{"formula": "KNa2Ni2N2", "sg": "Immm", "xc": "r²SCAN+rVV10, for the best-conducting or the mean polarisation", "interband onset energy (interband ε₂ = 1, best-conducting or average polarisation) [eV]": 3.90, "energy ħω_pl of the lowest plasma resonance (highest-conductivity or mean polarisation) [eV]": 3.71}
{"formula": "LiI3", "sg": "P-62m", "xc": "r²SCAN+D4, for the best-conducting or the mean polarisation", "interband onset energy (interband ε₂ = 1, best-conducting or average polarisation) [eV]": 6.17, "energy ħω_pl of the lowest plasma resonance (highest-conductivity or mean polarisation) [eV]": 4.58}
{"formula": "Na3O", "sg": "P-3m1", "xc": "r²SCAN+rVV10, for the best-conducting or the mean polarisation", "interband onset energy (interband ε₂ = 1, best-conducting or average polarisation) [eV]": 1.42, "energy ħω_pl of the lowest plasma resonance (highest-conductivity or mean polarisation) [eV]": 1.48}
{"formula": "MgBeN", "sg": "R-3m", "xc": "r²SCAN+rVV10, for the best-conducting or the mean polarisation", "interband onset energy (interband ε₂ = 1, best-conducting or average polarisation) [eV]": 0.63, "energy ħω_pl of the lowest plasma resonance (highest-conductivity or mean polarisation) [eV]": 3.37}
{"formula": "NaIn2S3", "sg": "P-3m1", "xc": "r²SCAN+rVV10, for the best-conducting or the mean polarisation", "interband onset energy (interband ε₂ = 1, best-conducting or average polarisation) [eV]": 1.23, "energy ħω_pl of the lowest plasma resonance (highest-conductivity or mean polarisation) [eV]": 1.69}
{"formula": "SrAs", "sg": "P-62m", "case": "wavelength: 633, thickness: 10", "xc": "PBEsol, for the best-conducting or the mean polarisation", "interband onset energy (interband ε₂ = 1, best-conducting or average polarisation) [eV]": 1.38}
{"formula": "rock-salt tin antimonide", "xc": "r²SCAN, for the best-conducting or the mean polarisation", "interband onset energy (interband ε₂ = 1, best-conducting or average polarisation) [eV]": 0.60}
{"formula": "Na5Sn", "sg": "F-43m", "xc": "r²SCAN, for the best-conducting or the mean polarisation", "interband onset energy (interband ε₂ = 1, best-conducting or average polarisation) [eV]": 0.37}
{"formula": "NaCl-type gallium telluride", "xc": "r²SCAN+rVV10, for the best-conducting or the mean polarisation", "interband onset energy (interband ε₂ = 1, best-conducting or average polarisation) [eV]": 1.42, "energy ħω_pl of the lowest plasma resonance (highest-conductivity or mean polarisation) [eV]": 1.59}
{"formula": "YOTeBr", "sg": "P4/nmm", "xc": "r²SCAN+rVV10, for the best-conducting or the mean polarisation", "interband onset energy (interband ε₂ = 1, best-conducting or average polarisation) [eV]": 1.31, "energy ħω_pl of the lowest plasma resonance (highest-conductivity or mean polarisation) [eV]": 15.86}
{"formula": "CaAlGe", "sg": "P-6m2", "xc": "r²SCAN, for the best-conducting or the mean polarisation", "interband onset energy (interband ε₂ = 1, best-conducting or average polarisation) [eV]": 0.94, "energy ħω_pl of the lowest plasma resonance (highest-conductivity or mean polarisation) [eV]": 0.96}